DFT results

crystal; symmetry; functional; result
Ru3SiGe4; P3m1; PBEsol; "unit cell volume 139.9 Å³; number of formula units Z 1"
LiSO3F; C2/m; r²SCAN+rVV10; "unit cell volume 292.2 Å³; number of atoms in the cell 24"
TiW2CoB3; Cmcm; r2SCAN; "unit cell volume 284.5 Å³; number of atoms in the cell 28"
V2TiMoO8; Cmmm; SevenNet-0 (machine-learned potential); unit cell volume (24 atoms) 259.8 Å³